Simulation summary

Formula & Symmetry & Method & Remark & Formation enthalpy [eV per atom] \\
\hline
Al4SiC4 & P63mc & BLYP & doubtful: it includes the strain energy of another functional's geometry & -0.30 \\